According to DFT (r2SCAN), Ba3Nb2O2(PO4)4 [P-1] has a nearest neighbours (P–O) of 1.51 Å, a nearest neighbours (Nb–O) of 1.75 Å and a nearest neighbours (Ba–O) of 2.73 Å.